Q: What does DFT (PBEsol) give for MoWNbC3 (space group Amm2)?
A: The frequency of the lowest Γ-point optical mode (negative values denote imaginary frequencies) is 142.2 1/cm, the λ is 0.460 and the electron mean free path λ (300 K) is 5.383 nm.

Task: estimate the DFT (r2SCAN) result for CdSr4S5 (space group I4/m).
Answer: orientationally averaged effective hole mass (harmonic average) 0.622 m0

Q: What does DFT (r2SCAN) give for ZnCo2Mn (space group P4/mmm)?
A: The C11 is 218 GPa, the C12 is 113 GPa, the C13 is 108 GPa, the C33 is 213 GPa, the C44 is 126 GPa and the C66 is 154 GPa.

Task: estimate the DFT (r2SCAN) result for Pd6HfSb (space group P4/mmm).
Answer: Vzz at the Hf nucleus -10.6 ×10²¹ V/m², asymmetry parameter η of the Hf EFG tensor 0.00, magnitude of the Hf quadrupole coupling constant 860 MHz, position of the highest-frequency peak in the hafnium NQR spectrum 184 MHz, Vzz at the Sb nucleus 3.12 ×10²¹ V/m² and asymmetry parameter η of the Sb EFG tensor 0.00

Task: estimate the r2SCAN+rVV10 result for VRbCsS3 (space group C2/m).
Answer: per-atom electron population of the occupied S(3p) states 4.8 and sulfur 3p band centre (filled states only, valence band top at zero) -2.80 eV

Q: What does r2SCAN-L give for PtZrS2Se2 (space group P3m1) (remark: doubtful: it includes the strain energy of another functional's geometry)?
A: The enthalpy of formation is -1.01 eV atom⁻¹.

Task: estimate the r2SCAN+rVV10 result for a-Ge23As35Se42 (at.%) (remark: a learned potential made the glass).
Answer: mass density ρm 4.43 g/cm3

Task: estimate the DFT (r2SCAN) result for Bi substituting for Sn (site 2 of 3) in La2PdCu3Sn4 (space group C222) (1 in 12).
Answer: DOS near EF (about ±0.4 eV) 0.414 states/eV per atom

Task: estimate the r2SCAN+rVV10 result for C2H4K2N2O5 (space group P21/c).
Answer: C44 9.8 GPa, C55 7.7 GPa, C66 12.0 GPa, C15 2.0 GPa, C25 -4.1 GPa and C35 -2.2 GPa

Q: What does DFT (r2SCAN) give for PrAg3Sb2 (space group P-3m1)?
A: The magnetic moment per atom is 0.37 μ_B/atom.

Task: estimate the DFT (r2SCAN) result for Mn2Pd3Au6 (space group C2/m).
Answer: enthalpy of formation -0.29 eV atom⁻¹

Task: estimate the DFT (PBEsol) result for Ga6Zn2Y (space group P6/mmm).
Answer: enthalpy of formation -0.12 eV atom⁻¹

Task: estimate the PET-OMAD-S (machine-learned potential) result for SnPbTe2 (space group P-1) (atomic ordering with C2/m symmetry).
Answer: volume 32.2 Å^3/atom

Q: What does DFT (r2SCAN) give for Zn4Cu4Ir (space group I4/mmm)?
A: The spectral width of the indefinite-permittivity range is 0.00 eV and the mean interband ε″ (800–2500 nm) is 34.

Task: estimate the DFT (r2SCAN) result for BiHf15O32 (space group P1).
Answer: magnetic moment per atom 0.00 μ_B/atom

Q: What does DFT (r2SCAN) give for RbHgCd2Te3 (space group P42/mnm)?
A: The modulus of rigidity is 8 GPa and the Young modulus is 22 GPa.

Q: What does hybrid DFT (HSE06) give for CoYb2BaO5 (space group Pnma)?
A: The calculated minimum direct band gap is 3.39 eV.

Q: What does r2SCAN with the coupling to phonons give for PdRhLaGe2 (space group P4/nmm)?
A: The linear specific heat coefficient at the r2SCAN level is 12.33 mJ/(mol K²).

Task: estimate the MACE-MPA-0+D3(BJ) (machine-learned potential) result for In4PAsSb2 (space group R3m) (at 1.5 GPa).
Answer: volume 30.0 Å^3/atom

Task: estimate the r2SCAN+rVV10 result for the trigonal MgCl2 (0001)/PuBr3-type DyCl3 (001) interface, coincidence cell 2.
Answer: work of separation per unit area 0.130 J/m², shortest nearest-neighbor distance across the interface 3.32 Å and dipole-induced potential shift at the interface 0.0625 eV

Q: What does r2SCAN with HSE06 band edges give for Sb on Sn's site in Zn2SnSiAs4 (space group I-4) (in the growth that favours it most)?
A: The E_f(q = +1, EF = E_VBM) is -0.02 eV, the E_f(q = 0, EF = E_VBM) is 1.03 eV and the E_f(q = -1, EF = E_VBM) is 2.43 eV.

Task: estimate the HSE06 with spin–orbit coupling result for n-type carriers in Mo3Te2S4 (space group P3m1).
Answer: Seebeck coefficient at 900 K and a carrier concentration of 1e+18 cm⁻³ -10 uV/K, Seebeck coefficient at 900 K and a carrier concentration of 1e+19 cm⁻³ -10 uV/K, Seebeck coefficient at 900 K and a carrier concentration of 1e+20 cm⁻³ -13 uV/K and Seebeck coefficient at 900 K and a carrier concentration of 1e+21 cm⁻³ -38 uV/K

Task: estimate the HSE06+D3 result for CdI2-type CoBr2 (remark: D3 may have made this false; in its own antiferromagnetic order).
Answer: magnetic moment per atom 0.00 μ_B/atom

Task: estimate the MACE-MPA-0 (machine-learned potential) result for the Co_Pd^{×} defect (next to 5 Co, 3 Ni and 5 Pd) in Ni5Pd2Co3 (space group Cm) (supercell size: 30 atoms, reference: pure elements).
Answer: defect formation energy 0.16 eV